## trigonal RhCdTlCl₆ in P312
r²SCAN+rVV10 results
calculated band gap: 1.9 eV

## rhombohedral NbLiF₆ in R3̄
SevenNet-l3i5 (machine-learned potential) results
remark: doubtful
compression modulus: 27 GPa

## triclinic Zn₂(HPO₃)₂·5H₂O in P1̄, hole carriers
r²SCAN + SOC results
remark: The holes are so heavy that they may hop rather than move in bands, which the calculation assumes
maximum power factor divided by relaxation time at 300 K: 3.1 ×10¹⁰ W/(m K² s)
maximum power factor divided by relaxation time at 600 K: 3.3 ×10¹⁰ W/(m K² s)
maximum power factor divided by relaxation time at 900 K: 3.2 ×10¹⁰ W/(m K² s)

## Fm3̄m Cu(100)/I4/m Ba₂CaWO₆(001) interface
r²SCAN+rVV10 results
remark: this method failed a lab check: work of separation
ideal work of separation: 1.14 J/m^2

## zinc-blende HgS
DFT-r2SCAN results
ρ: 7.42 g/cm^3
energy relative to competing phases: 31 meV atom⁻¹
energy of cohesion: 1.92 eV per atom
Fermi-level density of states: 0.00 per eV per atom
experiment: density 7.7 g/cm³ (black, cubic, 298 K), cohesive energy 95 kcal/mol (four-coordinate structure)

## a-Al₂SiO₅, electrons trapped by the film itself
DFT-HSE06 results
remark: this method missed its lab check; a learned potential made the glass; HSE06 spreads holes too much in silica
σ of the vertical level E − EV over sites, q = -1 → 0: 0.38 eV
σ of the vertical level E − EV over sites, q = -2 → -1: 0.80 eV

## La4GePTe2 in P2/m, S substituting for P, 1 in 4
DFT-HSE06 results
substitutional energy: -1.0 eV

## rhombohedral Al₇Cu₂Sc₃ in R3̄m
DFT-r2SCAN results
N_3d(EF) of Sc in states/(eV·Sc atom): 0.97
N_3d(EF) of Cu in states/(eV·Cu atom): 0.066
N_3p(EF) of Al in states/(eV·Al atom): 0.20

## C2H6AlF4N5 in Fdd2
r²SCAN+rVV10 results
E_hull: 91 meV atom⁻¹
energy of cohesion: 4.57 eV per atom
ρ: 2.05 g/cm^3

## hexagonal Al₃ZnCa₃Si₂ in P6̄2m
DFT-r2SCAN results
electric field gradient (EFG) Vzz at silicon nuclei: -4.63 ×10²¹ V/m²
silicon electric field gradient (EFG) asymmetry parameter: 0.00

## AgAl2OCl5 in Pbca
DFT-r2SCAN results
mean Bader effective charge QB of Ag: 0.64 e
mean Bader effective charge QB of Al: 2.50 e
mean Bader effective charge QB of O: -1.73 e
mean Bader effective charge QB of Cl: -0.78 e

## triclinic MoNb₃O₆ in P1
r²SCAN+U results
formation enthalpy: -2.3 eV per atom

## monoclinic Al₄NP₂As in Pm
PET-OMAD-S (machine-learned potential) results
shear modulus (VRH average): 48.21 GPa
E_VRH: 123.2 GPa
Voigt-Reuss-Hill Poisson ratio ν_VRH: 0.278
empirically estimated Vickers hardness: 7.280 GPa
aggregate compressional wave velocity VP: 7.235 km s⁻¹
polycrystalline transverse sound velocity: 4.011 km s⁻¹

## CdGeN2 in I-42d, Zn substituting for Cd, 1 in 10
PBE0-1/3 results
calculated widest band gap in the vicinity of the Fermi level: 3.552 eV
calculated HOMO-LUMO gap: 3.552 eV

## C9H9F3N2O3S in P21
r²SCAN+rVV10 results
E_hull: 269 meV atom⁻¹
energy of cohesion: 4.76 eV per atom
ρ: 1.79 g/cm^3

## orthorhombic WTa₇ in Cmmm, +1% uniaxial strain along [100]
DFT-r2SCAN results
calculated band gap: 0.0 eV

## orthorhombic Au₂Pd₈P in Immm
DFT-r2SCAN results
formation enthalpy: -0.2 eV per atom

## monoclinic Ga₂Zn₄Sr₃ in C2/m
DFT-r2SCAN results
compression modulus: 40 GPa

## orthorhombic ZrGeTe₄ in Cmc2₁, at 300 K
r²SCAN+rVV10 results
median mean free path of heat-carrying phonons: 51 nm
median velocity of the phonons responsible for heat conduction: 1.6 km s⁻¹
median τ of heat-carrying phonons: 29 ps

## monoclinic C₆H₄N₁₀S₂Zn in C2/c, mobile electrons
HSE06 + SOC results
Seebeck coefficient at 600 K and a carrier concentration of 1e+18 cm⁻³: -686 μV/K
Seebeck coefficient at 600 K and a carrier concentration of 1e+19 cm⁻³: -488 μV/K
Seebeck coefficient at 600 K and a carrier concentration of 1e+20 cm⁻³: -291 μV/K
Seebeck coefficient at 600 K and a carrier concentration of 1e+21 cm⁻³: -103 μV/K

## Li3TaO4 in P2/c
DFT-r2SCAN results
net magnetization: 0.0 μB per atom

## tetragonal RuScY in I4mm
DFT-r2SCAN results
average volume per atom: 22 Å^3/atom

## cubic PtMoHf₂ in Fm3̄m
DFT-r2SCAN results
minimum hafnium–molybdenum bond distance d_min: 2.85 Å
minimum hafnium–platinum bond distance d_min: 2.85 Å

## monoclinic Sn₂Zr₃Se₈ in C2/m
r²SCAN+rVV10 results
shear modulus: 15.2 GPa
E-modulus: 40.5 GPa
Poisson's ratio (μ): 0.33
ρ: 5.29 g/cm^3
bulk modulus of elasticity: 40.2 GPa
elastic anisotropy (universal index): 3.9

## KTl3Cr2O8 in P-3m1
r²SCAN shifted to the HSE06 gap results
no(589 nm): 2.26
n (E ∥ c, λ = 589 nm): 2.23

## orthorhombic InScGe in Cmcm
DFT-r2SCAN results
free-carrier plasma energy without interband screening: 3.78 eV
minimum unscreened plasma energy over polarizations: 3.46 eV
ħω of the lowest plasmon: 14.12 eV
solar energy absorption of an opaque layer: 41 %
daylight transmission at 10 nm thickness: 17 %
width of the hyperbolic region: 0.00 eV

## monazite-type LaAsO₄
r²SCAN shifted to the HSE06 gap results
n∞: 1.85
high-frequency relative permittivity: 3.42
refractive index n (λ = 589 nm): 1.87
long-wavelength Δn: 0.046
Δn at 589 nm: 0.048
Abbe no.: 52

## Ca2Ag3Ga4Sn in P-4m2
DFT-r2SCAN results
ħω_p: 5.16 eV
Fermi velocity vF (rms): 7.60 ×10⁵ m/s
ρλ: 14.8 ×10⁻¹⁶ Ω m²
smallest intraband plasma frequency: 4.22 eV
plasma frequency along the direction where it is highest: 5.58 eV
ρλ product along the best axis: 12.9 ×10⁻¹⁶ Ω m²

## monoclinic NiY₆Se₅ in C2/m
DFT-r2SCAN results
minimum yttrium–nickel bond distance d_min: 2.67 Å
minimum yttrium–selenium bond distance d_min: 2.89 Å

## rhombohedral MoLa₃O₆ in R3̄, at 300 K
r²SCAN+U results
phonon frequency below which 50% of the heat is carried for a grain size of 100 nm: 60 cm^-1
phonon frequency below which 90% of the heat is carried for a grain size of 100 nm: 151 cm^-1

## orthorhombic CuHfGe in Pnma
DFT-r2SCAN results
ε2 at 3 eV excluding the intraband (Drude) term: 14
ε2 at 5 eV excluding the intraband (Drude) term: 12

## orthorhombic Al₂InN₃ in Cmc2₁
TASK results
calculated offset of the lowest direct gap above the band gap from the TASK meta-GGA: 0.00 eV